DFT results

Within DFT-r2SCAN, amorphous Zr50Ti31Al19 (at.%) (remark: a learned potential made the glass; this method failed its lab check) is found to have a total thermal conductivity (600 K) of 9.32 W/(m K). amorphous Nb78Ge22 was studied in DFT-r2SCAN (remark: a learned potential made the glass; this method failed its lab check), where its total thermal conductivity (600 K) equals 10.5 W/(m K). Within DFT-r2SCAN, amorphous Ti28Mg23Cu21N28 (at.%) (remark: a learned potential made the glass; the alloy has partly unmixed; some cells are partly ordered; this method failed its lab check) is found to have a total thermal conductivity (100 K) of 1.35 W/(m K), a total thermal conductivity (150 K) of 1.93 W/(m K), a total thermal conductivity (200 K) of 2.48 W/(m K), a total thermal conductivity (250 K) of 3.01 W/(m K), a total thermal conductivity (400 K) of 4.58 W/(m K) and a total thermal conductivity (500 K) of 5.65 W/(m K).